Crystal  Symmetry  Method  Calculated bandgap [eV]
PtSSe  R-3m, #166  HSE06+D3(BJ)  0.18
Rb3OsO5  Cmcm, #63  HSE06 hybrid DFT  1.42
InGaPAs  Pmm2, #25  BLYP  0.30
HgTiMoO6  Pbcn, #60  r²SCANh  2.94